First-principles data

hexagonal TaMo₄C₅ [P6₃/mmc]; DFT (r2SCAN); volume: 11 Å³ per atom
monoclinic NaSr₂TeO₆ [P2₁/c]; DFT (r2SCAN); volume: 14 Å³ per atom
MgMn6Se5Te2 [R3m]; DFT (PBEsol) (remark: not the ground state); volume: 26 Å³ per atom
tetragonal Hf₂ZrZn₃ [P4/mmm]; DFT (r2SCAN); volume: 18 Å³ per atom
hexagonal NbB₂ (niobium diboride) [P6₃/mmc]; HISS; volume: 10 Å³ per atom
Sc2ZrCu9 [R-3m]; DFT (r2SCAN); volume: 14 Å³ per atom
orthorhombic RbPb₂LaCl₈ [Pmmm]; r2SCAN+rVV10; volume: 29 Å³ per atom
SbS2 [C2/m]; MACE-MPA-0+D3(BJ) (machine-learned potential); volume: 23 Å³ per atom